With DFT (LDA), we obtain for Na2MgSe2 in Ibam, orthorhombic a unit cell volume of 489.7 Å³ and a number of formula units Z of 4.

Calculations on CsRh2As2 in I4/mmm with r²SCAN+rVV10 yield a unit cell volume of 234.5 Å³ and a number of formula units Z of 2.

Calculations on Sc5As4Te in Immm, orthorhombic with DFT (r2SCAN) yield a unit cell volume of 429.4 Å³ and a number of atoms in the cell of 20.

With DFT (r2SCAN), we obtain for Cd4S2TeSe in P1 a unit cell volume of 456.8 Å³ and a number of formula units Z of 2.

Calculations on Cd3SSe2 in Cc, monoclinic with Stillinger-Weber (force field) yield a unit cell volume (Z = 4) of 640.9 Å³.

With DFT (r2SCAN), we obtain for GaGeV8S16 in P-4m2, tetragonal a unit cell volume (26 atoms) of 462.8 Å³.

Calculations on GdPd2Al in Pnma with PBE+U yield a unit cell volume (Z = 4) of 304.3 Å³ and a volume per atom of 19.02 Å³.

With r²SCAN+rVV10, we obtain for ordered Sb2Te1.5Se1.5 in Cm, monoclinic a unit cell volume of 601.8 Å³ and a number of atoms in the cell of 20.

Calculations on WMoN2 in P-3m1, trigonal with DFT-PBEsol yield a unit cell volume of 39.39 Å³ and a number of formula units Z of 1.

With r²SCAN+SOC, we obtain for SrMg2Rh in Cmcm, orthorhombic a unit cell volume (16 atoms) of 392.1 Å³.

With DFT-PBE, we obtain for Fe2CuSb in I-42m, tetragonal a unit cell volume (Z = 8) of 483.8 Å³.

With hybrid DFT (HSE06), we obtain for Ca3Sb2 in P312, trigonal a unit cell volume of 497.7 Å³ and a number of atoms in the cell of 15.

Calculations on HfTi3CN in Amm2, orthorhombic with HISS yield a unit cell volume of 158.1 Å³ and a number of atoms in the cell of 12.

Calculations on NaSbTe2 in R-3m with DFT (r2SCAN) yield a unit cell volume (hexagonal axes, 12 atoms) of 380.3 Å³ and a volume per atom of 31.69 Å³.

Calculations on SiP in R3m, rhombohedral with rev-vdW-DF2 yield a unit cell volume (hexagonal axes, Z = 6) of 245.4 Å³.

With DFT (r2SCAN), we obtain for KZnInH6 in P-6m2, hexagonal a unit cell volume of 143.1 Å³, a number of atoms in the cell of 9 and a volume per atom of 15.90 Å³.

With DFT (r2SCAN), we obtain for Rh4Zn2GaSn in P4/mmm, tetragonal a unit cell volume (8 atoms) of 113.0 Å³.

Calculations on Sn3PbSi in R3m, rhombohedral with DFT-PBEsol yield a unit cell volume (hexagonal axes, Z = 6) of 983.5 Å³ and a volume per atom of 32.78 Å³.

With DFT (r2SCAN), we obtain for half-Heusler MgCuBi a unit cell volume of 257.3 Å³, a number of formula units Z of 4 and a volume per atom of 21.44 Å³.

Calculations on NdNiSb2 in P4/nmm, tetragonal with DFT (r2SCAN) yield a unit cell volume of 188.7 Å³ and a number of atoms in the cell of 8.

With r²SCAN+rVV10, we obtain for Hg2AuAlSe4 in I-42m, tetragonal a unit cell volume (16 atoms) of 422.1 Å³.

With DFT-PBEsol, we obtain for Ta11WSi24 in C2 a unit cell volume (72 atoms) of 1023 Å³ and a volume per atom of 14.21 Å³.

Calculations on LiNbOsSi in F-43m, cubic with HSE03 yield a unit cell volume (16 atoms) of 218.5 Å³ and a volume per atom of 13.66 Å³.

With rev-vdW-DF2, we obtain for Cd2SnS3 in Immm, orthorhombic a unit cell volume of 269.0 Å³ and a number of formula units Z of 2.

Calculations on Sc2Co2Si in Immm, orthorhombic with DFT (r2SCAN) yield a unit cell volume (10 atoms) of 152.8 Å³.

Calculations on SrCd2Sb2 in P-3m1, trigonal with SevenNet-l3i5 (machine-learned potential) yield a unit cell volume of 157.8 Å³, a number of atoms in the cell of 5 and a volume per atom of 31.56 Å³.

With r²SCAN-L, we obtain for BiTeCl in P6_3mc, hexagonal a unit cell volume of 207.7 Å³ and a number of formula units Z of 2.

With DFT-PBEsol, we obtain for CuAlSn2O6 in Pmm2 a unit cell volume of 116.1 Å³, a number of formula units Z of 1 and a volume per atom of 11.61 Å³.

Calculations on IrAlO4 in I4_1md, tetragonal with DFT-PBEsol yield a unit cell volume of 234.7 Å³, a number of formula units Z of 4 and a volume per atom of 9.777 Å³.

With SevenNet-0 (machine-learned potential), we obtain for Mo4NiGaC2 in P-6m2, hexagonal a unit cell volume (8 atoms) of 102.5 Å³ and a volume per atom of 12.81 Å³.

Calculations on WRu3Al2 in P4/mmm with DFT (r2SCAN) yield a unit cell volume (Z = 1) of 82.81 Å³.

Calculations on In4Sb3As in P-43m, cubic with DFT (r2SCAN) yield a unit cell volume of 268.1 Å³, a number of formula units Z of 1 and a volume per atom of 33.51 Å³.